DFT results

tetragonal FeRhSi2 (space group #123); BLYP; net spin moment 0.24 Bohr magnetons per atom
tetragonal Hf4PdGa (space group #97); r²SCAN; DOS at the Fermi level 0.84 per eV per atom
B2 FeCo (space group #221); r²SCAN; ω_max 315 1/cm; average phonon frequency ⟨ω⟩ 234 1/cm; Debye characteristic temperature from the first moment of the phonon spectrum 449 K; widest phononic band gap 0 1/cm; zero-point energy (ZPE) 43.5 meV/atom; specific heat cv at 298 K 0.390 kJ/(kg K)
LaHf2Ir2 (space group I4/mmm); r²SCAN; wavelength of the reflectance dip 420 nm; minimum reflectance of the dip 42 %
nickel, (111) face; r²SCAN; surface formation energy 2.13 J/m² [observed: Ni (Fm-3m): mean surface energy 1.82 J/m²]
Hf2CdC (space group R-3m); r²SCAN; lowest zone-centre optic mode frequency (negative when imaginary) 76.04 1/cm
monoclinic diphosphorus trisulfide (space group #14); r2SCAN+rVV10; G-modulus 12.7 GPa; Young's modulus 31.4 GPa; Poisson's ratio (μ) 0.24; ρ_calc 2.32 g/cm3; bulk modulus of elasticity 13.6 GPa; universal elastic anisotropy (AU) 6.5
Hf3SnC2 MAX phase, Mössbauer signal from 119Sn nuclei; r²SCAN; Sn Mössbauer shift δ (w.r.t. CaSnO3 or SnO2) 2.01 mm/s; quadrupolar splitting for Sn 2.37 mm/s; EFG Vzz (Sn) -28.6 ×10²¹ V/m²; EFG asymmetry (Sn) 0.00
Mg2Be6Te7Se (space group P-4m2); r2SCAN+rVV10; net spin moment 0.00 Bohr magnetons per atom
monoclinic TaNi4Ga (space group #12), (100) face, film 6.4 angstroms in thickness; HSE; density of states within about 0.2 eV of the Fermi energy 0.385 states/eV per atom
Rb3AcBi2Se6 (space group C2/m); r2SCAN+rVV10 shifted to the HSE06 gap; n(0) 2.64; high-frequency relative permittivity 6.96; real part of the complex refractive index at 589 nm 2.95; long-wavelength birefringence 0.196; Δn at 589 nm 0.303; photon energy at which the direct absorption coefficient reaches 1 μm⁻¹ 3.00 eV
monoclinic Ag5SbTe6 (space group #12); HSE; theoretical electronic band gap 0.00 eV
orthorhombic phosphorus nitride imide (space group #19), (100) face, top layer H (out of NH), then N, N (out of NH) and P; r²SCAN; displacement of surface hydrogen atoms away from the middle of the slab 0.02 Å
monoclinic Ag4ZnF7 (space group #12); r²SCAN; Ag 4d partial density of states at the Fermi level per eV per Ag atom 0.80; Zn 3d partial density of states at the Fermi level per eV per Zn atom 0.020; F 2p partial density of states at the Fermi level per eV per F atom 0.21
monoclinic Sr7Os4O19 (space group #12); r²SCAN; average on-site IFC (Sr) 89 N/m; average on-site IFC (Os) 697 N/m; average on-site IFC (O) 190 N/m
monoclinic C7H5F2NO (space group #4); r2SCAN+rVV10; E_above_hull 311 meV/atom; cohesive energy (E_coh) 5.10 eV atom⁻¹; ρ_calc 1.70 g/cm3
tetragonal SrMgZnGa2 (space group #119), under 4 GPa; vdW-DF3-opt1; average volume per atom 19.9 Å³ per atom
hexagonal SrPdO3 (space group #182); GGA-PBEsol (remark: without LO-TO splitting); highest Γ-point phonon frequency 609 1/cm
YZrCu2In2 (space group P-6m2); GGA-PBEsol; density of states within about 0.2 eV of the Fermi energy 0.806 states/eV per atom; arithmetic mean of the Voigt and Reuss shear moduli 44.49 GPa; E_Hill 115.0 GPa; C11 162.8 GPa; C12 76.56 GPa; C13 66.90 GPa
orthorhombic TiCo (space group #62), neutral cobalt vacancy defect, Co-rich environment, 32 atoms per supercell; GGA-PBEsol; ΔEf 1.69 eV
YB2 contact on SiGe(001); r2SCAN with HSE06 band edges (remark: this method failed its lab check); n-type Schottky barrier height 0.46 eV; p-type Schottky barrier height 0.57 eV
trigonal NiMnS2 (space group #164); r2SCAN+rVV10; ρ_calc 4.86 g/cm3; formation energy with respect to competing phases -2 meV/atom; cohesive energy (E_coh) 4.44 eV atom⁻¹
tetragonal TaNb4W4 (space group #139); r²SCAN; N(EF) including spin-orbit coupling 0.68 per eV per atom; spin-orbit-corrected cohesive energy E_coh 7.09 eV atom⁻¹
Cs3PbCd2Br9 (space group P-3m1); r2SCAN+rVV10; 5p orbital population per Cs atom (occupied states) 6.0; Cs 5p-band center vs. VBM (occupied states) -7.29 eV; 6s orbital population per Pb atom (occupied states) 1.9; Pb 6s-band center vs. VBM (occupied states) -6.52 eV; 6p orbital population per Pb atom (occupied states) 1.4; 4d orbital population per Cd atom (occupied states) 10
Y2ScPt2In3 (space group Amm2); r²SCAN; optical absorption per unit volume of a small spherical particle in water between 400 and 700 nm 18 μm²/μm³; optical absorption per unit volume of a small spherical particle in water between 700 and 1350 nm 4.5 μm²/μm³
orthorhombic Mg2HgS3 (space group #43); r2SCAN with HSE06 band edges; p-type doping limit above the VBM 0.46 eV; depth of the n-type pinning level below EC 0.03 eV
monoclinic C10H6Ga2F4N4 (space group #12); rVV10; lowest zone-centre optic mode frequency (negative when imaginary) 50.59 1/cm
TbCuS2 (space group P21/c); r²SCAN; Fröhlich polaron constant α of conduction electrons 0.865; polaronic binding energy of a conduction electron 28 meV; effective mass of the electron polaron 0.49 m_e; Fröhlich α (holes) 1.05; hole-polaron binding energy Eb 34 meV; hole-polaron mass m_pol 0.70 m_e
HfPt2Se5Te (space group P3m1), +1.5% biaxial strain in the (0001) plane, other dimensions held; r2SCAN+rVV10; mean nearest-neighbour (NN) spacing 2.601 Å; min. Hf–1NN distance 2.661 Å; maximum first-shell bond length around hafnium 2.878 Å
orthorhombic Pt5Al3 (space group #65); PET-OMAD-S (machine-learned potential); average volume per atom 14.4 Å³ per atom
tetragonal UPdSb2 (space group #129); r²SCAN; largest local moment 2.45 Bohr magnetons; magnetization 0.00 T; magnitude of the spin polarization at the Fermi level 0.00 %; FM stabilisation energy against the most favourable competing order -142 meV per magnetic atom
TiNbNi (space group Ima2); r²SCAN; 3d orbital population per Ti atom (occupied states) 2.8; EF-referenced center of mass of the occupied Ti 3d partial DOS -1.55 eV; 4d orbital population per Nb atom (occupied states) 4.4; EF-referenced center of mass of the occupied Nb 4d partial DOS -1.95 eV; 3d orbital population per Ni atom (occupied states) 8.7; EF-referenced center of mass of the occupied Ni 3d partial DOS -2.73 eV